Cmcm V2B3(010) on P21/c Ag2SiS3(001)
functional: r²SCAN+rVV10
smallest cross-interface atomic separation: 2.09 Å
dipole-induced potential shift at the interface: -0.63 eV

Ti3RuCoCu (I4/mmm), -0.75% biaxial strain in the (001) plane
functional: PBEsol+DMFT
theoretical energy band gap: 0.00 eV

cubic yttrium oxide (Ia-3), (Al_Y + Ca_Y) complex
functional: r2SCAN meta-GGA
ε(0/-1) − E_v: 0.59 eV

TaMnFe (Imma)
functional: r2SCAN meta-GGA
450 nm reflectance: 55 %
550 nm reflectance: 61 %
633 nm reflectance: 63 %
650 nm reflectance: 63 %

Ca3Au7Si4 (Imm2)
functional: r2SCAN meta-GGA
bare Drude plasma energy: 3.88 eV
lowest unscreened intraband plasma energy over electric-field directions: 2.99 eV
lowest plasmon energy: 13.10 eV
plasmonic FOM (−Re ε/Im ε) at 633 nm: 0.05
percentage of solar radiation absorbed by an opaque slab: 43 %
daylight transmittance of a 10 nm film: 24 %

Sc3As2Se (Immm)
functional: r2SCAN meta-GGA
shear modulus μ: 63 GPa
Young's modulus E: 152 GPa

ThIrSb (Pnma)
functional: r2SCAN meta-GGA
remark: without scattering by electrons; metallic, and in good metals electrons carry most of the heat; the lattice part leaves out scattering by electrons, so may be too high
lattice thermal conductivity κ_a at 300 K from r2SCAN BTE calculations: 1.21 W m⁻¹ K⁻¹
lattice thermal cond. κ_latt ∥ b (T = 300 K, r2SCAN, Boltzmann eq.): 1.88 W m⁻¹ K⁻¹
lattice thermal conductivity along [001] at 300 K obtained by solving the BTE with r2SCAN force constants: 1.50 W m⁻¹ K⁻¹
Tr(κ_L)/3 of the isotopically pure material at 300 K (BTE, r2SCAN functional): 1.53 W m⁻¹ K⁻¹
phonon thermal conductivity κ_ph in the direction where it is highest, from the Boltzmann equation with r2SCAN at 300 K: 1.88 W m⁻¹ K⁻¹

LuRh3C (Pm-3m)
functional: HSE06+SOC
S_undoped(300 K) with DOS scattering: 54 μV K⁻¹
S_undoped(600 K) with DOS scattering: 84 μV K⁻¹
S_undoped(900 K) with DOS scattering: 64 μV K⁻¹